Calculated properties

formula, space group, system, method, remark, result
chalcopyrite Ga2SbAs(101) surface, -, a half-occupied layer of Sb termination above Ga, r2SCAN+rVV10, -, average surface formation energy 0.94 J m⁻²; average isotropic surface stress (positive = tensile) 1.3 N/m
orthorhombic Ba3Hg8Sn3(123) surface, "Immm, no. 71", -, DFT (r2SCAN), "on (123), N next to Ba, H to Ba and Sn", r2SCAN activation energy for NH3 dissociation from the gas phase 0.95 eV; dissociation barrier of adsorbed NH3 (r2SCAN) 1.68 eV; r2SCAN saddle-point energy for NH3 dissociation 0.948 eV
monoclinic K5Mo4O14F, "C2/c, no. 15", -, r2SCAN + spin-orbit coupling, -, SOC-induced valence-band spin splitting 0.00 meV; spin-splitting coefficient α_VB 0.00 eV Å; conduction-band spin splitting 0.00 meV; conduction-band spin-splitting coefficient α 0.00 eV Å
tetragonal TiPd6Bi, "P4/mmm, no. 123", -, r2SCAN+rVV10, -, net magnetic moment μ 0.00 μ_B/atom
orthorhombic Y2BeO4, "Pnma, no. 62", hole-type charge carriers, HSE06 + spin-orbit coupling, -, thermopower S with 1e+18 carriers/cm³ at 900 K 818 uV/K; thermopower S with 1e+19 carriers/cm³ at 900 K 619 uV/K; thermopower S with 1e+20 carriers/cm³ at 900 K 422 uV/K; thermopower S with 1e+21 carriers/cm³ at 900 K 231 uV/K
SiO2, Pmma, "neutral Si vacancy (site 2 of 2), 36-atom cell, Si-rich", hybrid DFT (HSE06), -, formation enthalpy 16.81 eV
rhombohedral Rb2TiTeO6, "R3, no. 146", at T = 300 K, DFT (r2SCAN), -, κ_L ∥ a (within one 100 nm grain) 2.8 W/m-K; lattice thermal conductivity along the b axis within a single 100 nm grain 2.8 W/m-K; κ_L along c in a single 100 nm grain 1.3 W/m-K
monoclinic Ni3Sn4 (001) on a trigonal MgI2 (0001) substrate, -, -, r2SCAN+rVV10, this method failed a lab check: work of separation, W_sep 0.27 J m⁻²